DFT results

Within hybrid DFT (HSE06), TaGeAs in P3212 is found to have a volume of the conventional unit cell (9 atoms) of 146.3 Å³.

Within DFT (r2SCAN), CuCr2Se4 in P-3m1 is found to have a conventional cell volume of 279.0 Å³ and a number of formula units Z of 2.